Calculated properties

LaY3Rh3PtSbTe3 (P63mc) was studied in r2SCAN+rVV10, where its net magnetic moment equals 0.00 μB/formula unit.